First-principles data

Task: estimate the r2SCAN result for Sr3AlHO4(100) surface in I4/mcm (Sr termination above 2 O) (remark: The ionisation energy lies outside the usual range, so it may be wrong; The electron affinity lies outside the usual range, so it may be wrong).
Answer: Δz of surface Sr (positive away from the slab center) -0.22 Å